compound, symmetry, theory, result
RuCoAl4, "R-3m, rhombohedral", PBE, unit-cell volume (hexagonal axes) 287.1 Å³; number of formula units Z 3; volume per atom 15.95 Å³
ScAsSe, "Pnma, orthorhombic", r2SCAN+D3(BJ)-ATM, volume of the unit cell (12 atoms) 234.0 Å³; volume per atom 19.50 Å³